Calculated properties

rhombohedral Ga4PAs2Sb (R3m) was studied in GFN1-xTB (tight binding), where its unit cell volume (hexagonal axes) equals 595.8 Å³, its number of formula units Z equals 3 and its volume per atom equals 24.83 Å³.
cubic Au7Sn (Fm-3m) was studied in LAK, where its unit cell volume equals 637.3 Å³ and its number of formula units Z equals 4.
Within r2SCAN, hexagonal HfZr2CdB4 (P-6m2) is found to have a unit cell volume (Z = 1) of 105.5 Å³ and a volume per atom of 13.19 Å³.
Within SevenNet-0 (machine-learned potential), Ce2PtRh5B2 (I4/mmm) is found to have a unit cell volume (20 atoms) of 309.9 Å³ and a volume per atom of 15.49 Å³.
Within r2SCAN, cubic Ru2VSb (Fm-3m) is found to have a unit cell volume (16 atoms) of 241.3 Å³.
tetragonal LaCoSi (I41md) was studied in PBE, where its unit cell volume equals 242.4 Å³, its number of formula units Z equals 4 and its volume per atom equals 20.20 Å³.
CsCl-type lithium auride (Pm-3m) was studied in PBE, where its unit cell volume (2 atoms) equals 30.43 Å³ and its volume per atom equals 15.22 Å³.
tetragonal Ga2GeS (I-42d) was studied in HSE06, where its unit cell volume equals 356.6 Å³, its number of atoms in the cell equals 16 and its volume per atom equals 22.29 Å³.
Within r2SCAN, SrAl2O4 (C2) is found to have a unit cell volume (Z = 4) of 385.8 Å³.
Within PBEsol, AgLiCu2Te2 (P-3m1) is found to have a unit cell volume (6 atoms) of 111.6 Å³ and a volume per atom of 18.60 Å³.
monoclinic TaAg2Pt2 (Cm) was studied in r2SCAN, where its unit cell volume (Z = 2) equals 162.2 Å³.
Within r2SCAN, rhombohedral CsTh2ZrAs4 (R-3m) is found to have a unit cell volume (hexagonal axes, 24 atoms) of 702.5 Å³.
FePt2Ga (P4/mmm) was studied in r2SCAN, where its unit cell volume (Z = 1) equals 57.25 Å³.
Within r2SCAN, orthorhombic SrAgZnAl2 (Imm2) is found to have a unit cell volume (Z = 2) of 215.4 Å³.
trigonal Bi2YLuO6 (P3m1) was studied in PBEsol, where its unit cell volume (10 atoms) equals 140.0 Å³ and its volume per atom equals 14.00 Å³.
W (Fm-3m) was studied in r2SCAN, where its unit cell volume (4 atoms) equals 65.09 Å³.